Compound, Symmetry, Case, Functional, Remark, Result
barium lanthanum silver sulfide Ba₂LaAg₅S₆, C2/m, manganese substitutional on lanthanum (Mn_La), r2SCAN with HSE06 band edges, -, number of unpaired electrons in the 0 charge state 4; number of unpaired electrons in the -1 charge state 5
Cs₂ReI₂Br₄, I4/mmm, -, r2SCAN+rVV10, -, E_above_hull 8 meV/atom; atomisation energy per atom 3.19 eV per atom; mass per unit volume 5.24 g/cm3; formation energy E_f calculated with spin–orbit coupling (SOC) -1.130 eV per atom
"film of cubic CdSe(110) on tetragonal CdZnTe₂(100) [zincblende (110)], coincidence cell 3", -, -, r2SCAN+rVV10, -, reversible work per unit area to separate the interface into two free surfaces 0.30 J/m^2; shortest interfacial contact distance 2.67 angstrom; interface dipole potential step 0.13 eV
NiCr2O4, Ima2, at 300 K, r2SCAN+U, -, median mean free path (MFP) of heat-conducting phonons 42 nm; median phonon group velocity (heat-carrying modes) 3.7 km s⁻¹; τ_median of heat-conducting phonons 10 ps
LaIrZn2Al, Imm2, -, r²SCAN, -, interband contribution to ε_2 at 0.5 eV 75; interband contribution to ε_2 at 0.75 eV 71; interband contribution to ε_2 at 1 eV 54; interband contribution to ε_2 at 1.25 eV 34; interband contribution to ε_2 at 1.5 eV 23; interband contribution to ε_2 at 2 eV 13
rock-salt HfN, Fm-3m, +3.6% shear strain between [110] and [001], optB88-vdW, -, electronic density of states near the Fermi level (within about 0.2 eV) 0.301 states/eV per atom; avg. Fermi velocity v_F 10.75 10⁵ m/s; E(ε) − E(0) 5.366 meV/atom; shearing stress 4.239 GPa
Er4WN4, P4/nmm, -, r²SCAN, 4f moments left out, magnetization M 0.0 Bohr magnetons per atom
zinc copper oxide Zn₇CuO₈, P4/mmm, -, HISS, -, largest on-site spin moment 0.814 Bohr magnetons